Computed values

Formula	Space group	Theory	Result
PdRh2Al3	P-3m1	DFT-PBEsol	unit cell volume 80.82 Å³; number of formula units Z 1
CaTaCu2As3	P2221	DFT-r2SCAN	unit cell volume 284.6 Å³; number of formula units Z 2
Mo2FeB2	P4/mbm	DFT-r2SCAN	cell volume 105.2 Å³; number of atoms in the cell 10; volume per atom 10.52 Å³
ZnAl2O4 spinel	Fd-3m	DFT-HSE06	unit-cell volume (Z = 8) 529.4 Å³; volume per atom 9.453 Å³
InAl2AsP2	P3m1	PBE0	unit cell volume (6 atoms) 137.5 Å³
Mg4SSe2Te	P-4m2	PET-MAD-S 1.6 (machine-learned potential)	unit cell volume 216.4 Å³; number of formula units Z 1
R8 Ge	-	DFT-PBE	unit cell volume (hexagonal axes, 24 atoms) 519.3 Å³
LiCaP	F-43m	LAK	unit cell volume (12 atoms) 229.2 Å³
MnNi2V2O8	Cmce	PBE+U	unit cell volume (Z = 4) 601.6 Å³; volume per atom 11.57 Å³
Zr4Al3C6	P63/mmc	MACE-MPA-0 (machine-learned potential)	unit-cell volume 323.6 Å³; number of formula units Z 2
Ru3OsSi4	Im-3m	PET-OMAD-S (machine-learned potential)	volume of the unit cell (16 atoms) 198.4 Å³; volume per atom 12.40 Å³
Ga4As3Sb	Amm2	GFN1-xTB (tight binding)	unit cell volume (16 atoms) 405.4 Å³
α-Si3N4	P31c	DFT-PBEsol	cell volume V (28 atoms) 294.6 Å³; volume per atom 10.52 Å³
SnV3O8	Cm	r2SCAN+U	volume of the conventional unit cell (Z = 2) 292.3 Å³
Ge3Si	P-4m2	GFN1-xTB (tight binding)	unit cell volume 94.89 Å³; number of atoms in the cell 4
C5As4	R3c	r2SCAN+rVV10	unit-cell volume (hexagonal axes, Z = 6) 1196 Å³
HfO2	Pca21	PET-MAD-S 1.6 (machine-learned potential)	volume of the unit cell 133.7 Å³; number of atoms in the cell 12
Y2CoNi5	R3m	DFT-r2SCAN	cell volume (hexagonal axes) 1023 Å³; number of atoms in the cell 72; volume per atom 14.21 Å³
CaAu6Sb2	C2/m	DFT-r2SCAN	unit-cell volume 407.9 Å³; number of formula units Z 2
ZrSi7C8	P3m1	PET-OMAD-S (machine-learned potential)	volume of the conventional unit cell 176.4 Å³; number of formula units Z 1; volume per atom 11.03 Å³
Zr3MnRh2	Cmmm	DFT-r2SCAN	cell volume V 428.2 Å³; number of formula units Z 4
C	R-3m	r2SCAN+rVV10	unit cell volume (hexagonal axes, 12 atoms) 107.9 Å³
Hf2Zr2O	P4/mmm	DFT (LDA)	volume of the conventional unit cell 87.00 Å³; number of atoms in the cell 5
MgTiNi2Sb2	I-42d	DFT-PBE	unit cell volume (Z = 4) 433.2 Å³
Rb3Ti3O(PO4)3(P2O7)	Pca21	optB86b-vdW	unit cell volume 1725 Å³; number of atoms in the cell 124
MnPt5Ag2	I4/mmm	DFT-r2SCAN	volume of the conventional unit cell (Z = 2) 249.4 Å³
GeSi5	C2/m	Tersoff (force field)	conventional cell volume (24 atoms) 490.4 Å³; volume per atom 20.44 Å³
BaMg2ZnGa	I4mm	DFT-r2SCAN	unit cell volume (Z = 2) 258.6 Å³
EuGd4N5	I4/mmm	DFT-r2SCAN	unit cell volume (20 atoms) 309.6 Å³
Ag2CdGeSe4	I-42m	SevenNet-l3i5+D3(BJ) (machine-learned potential)	cell volume (Z = 2) 419.3 Å³
ScMoSbO6	P21	r2SCAN+rVV10	unit cell volume 413.6 Å³; number of atoms in the cell 36
Ge5Si	Imm2	DFT-PBEsol	volume of the conventional unit cell (12 atoms) 269.2 Å³